r²SCAN gives BaSrNF (R3m, no. 160) a percent expansion of the a axis for 1% volume expansion of 0.30 and a relative change in cell parameter c (%) for a relative volume change of 1% of 0.40.